{"compound": "C8H7CuF3N4O4S", "space_group": "Cc", "method": "r²SCAN+rVV10", "mean Bader basin volume (F) [Å³]": 14.9}
{"compound": "orthorhombic Hf₂ZrIrCu₂Al₃", "space_group": "Amm2, orthorhombic", "method": "DFT (r2SCAN)", "unscreened plasma energy of free electrons [eV]": 3.08, "least unscreened plasma energy over polarisations [eV]": 2.60, "lowest plasmon [eV]": 16.54, "sunlight absorbed by an opaque piece [%]": 46, "daylight through a 10 nm film [%]": 26, "width of hyperbolic range [eV]": 0.00}
{"compound": "Pb2(BO3)Br", "space_group": "P321", "system": "gap: own, wavelength: 589, thickness: 500", "method": "r²SCAN with independent particles and r²SCAN's gap", "spread of the onset of absorption between polarisations [eV]": 0.36, "absorption coefficient at 589 nm [per μm]": 0.00, "limiting solar efficiency of a film 500 nm thick [%]": 0.2, "electronic permittivity by independent particles": 4.25, "Abbe number": 16.0}
{"compound": "trigonal NbPt₃S₆Se₂", "space_group": "P3m1, trigonal", "method": "r²SCAN+D3(BJ)", "density [g/cm³]": 7.179, "mean distance to the nearest neighbour [Å]": 2.435, "lattice constant a [Å]": 3.547, "lattice constant c [Å]": 21.84, "mean distance from the Nb site to its 6 nearest neighbours [Å]": 2.510}
{"compound": "hexagonal Ti₆RhSn₂", "space_group": "P6̄2m, hexagonal", "method": "DFT (r2SCAN)", "plasma frequency [eV]": 3.53, "rms Fermi velocity [×10⁵ m/s]": 3.20, "resistivity times mean free path [×10⁻¹⁶ Ω m²]": 13.1, "lowest plasma frequency [eV]": 1.54, "highest plasma frequency [eV]": 5.71, "resistivity times mean free path along best axis [×10⁻¹⁶ Ω m²]": 5.19}
{"compound": "orthorhombic BiCu₂O₄", "space_group": "Fddd, orthorhombic", "method": "r²SCAN+U", "field gradient Vzz (Bi) [×10²¹ V/m²]": 50.5, "field gradient's asymmetry (Bi)": 0.19, "quadrupole coupling size (Bi) [MHz]": 515, "highest NQR line (Bi) [MHz]": 85.6, "field gradient Vzz (Cu) [×10²¹ V/m²]": -12.1, "field gradient's asymmetry (Cu)": 0.11}
{"compound": "Bi2GeSe4", "space_group": "R3m", "system": "at 300 K", "method": "r²SCAN+rVV10", "lattice thermal conductivity (a) [W/(m K)]": 2.2, "lattice thermal conductivity (b) [W/(m K)]": 2.2, "lattice thermal conductivity (c) [W/(m K)]": 0.44}
{"compound": "rhombohedral Ca₃HgBr₈", "space_group": "R3̄m, rhombohedral", "method": "r²SCAN+rVV10 shifted to the HSE06 gap", "refractive index at long wavelengths": 1.89, "electronic permittivity": 3.56, "refractive index at 589 nm": 1.95, "birefringence at long wavelengths": 0.035, "birefringence at 589 nm": 0.036, "Abbe number": 19}
{"compound": "monoclinic NbRh", "space_group": "P2/m, monoclinic", "method": "DFT (r2SCAN)", "shear modulus [GPa]": 49.1, "Young's modulus [GPa]": 138, "Poisson ratio": 0.40, "density [g/cm³]": 10.4, "hydrostatic bulk modulus [GPa]": 229, "universal anisotropy index": 3.5}
{"compound": "orthorhombic Sr₂AuF₆", "space_group": "Cmce, orthorhombic", "method": "DFT (r2SCAN)", "vibrational free energy (50 K) [meV/atom]": 39, "vibrational free energy (100 K) [meV/atom]": 36, "vibrational free energy (200 K) [meV/atom]": 20, "vibrational free energy (298 K) [meV/atom]": -6, "vibrational free energy (600 K) [meV/atom]": -127, "vibrational free energy (1000 K) [meV/atom]": -346}
{"compound": "CaPtO₃ (011) covered by Al (100)", "method": "r²SCAN+rVV10", "remark": "this method failed a lab check: work of separation", "work of separation [J/m²]": 5.34}
{"compound": "orthorhombic Cu₈As₂P", "space_group": "Immm, orthorhombic", "method": "DFT (r2SCAN)", "states at the Fermi level per eV per atom of its element (Cu 3d)": 0.087, "states at the Fermi level per eV per atom of its element (As 4s)": 0.050, "states at the Fermi level per eV per atom of its element (As 4p)": 0.38, "states at the Fermi level per eV per atom of its element (P 3p)": 0.29}
{"compound": "rhombohedral NH₄MnAs₃S₆", "space_group": "R3, rhombohedral", "method": "r²SCAN and PBEsol+U", "static dielectric constant": 11.1}
{"compound": "InGa2Al3N6", "space_group": "P3m1", "method": "DFT-PBEsol", "lowest optical phonon at the zone centre (negative if imaginary) [cm⁻¹]": 69.87}
{"compound": "tetragonal SrMg₂Hf₂O₇", "space_group": "I4/mmm, tetragonal", "method": "DFT (r2SCAN)", "energy above hull [meV/atom]": 74, "cohesive energy [eV/atom]": 6.54, "density [g/cm³]": 6.74, "formation energy with spin-orbit coupling [eV/atom]": -3.387}
{"compound": "orthorhombic HoMoN₂", "space_group": "Pnma, orthorhombic", "method": "DFT (r2SCAN)", "density [g/cm³]": 10.15, "energy above competing phases [meV/atom]": -77, "states at Fermi level [per eV per atom]": 0.07}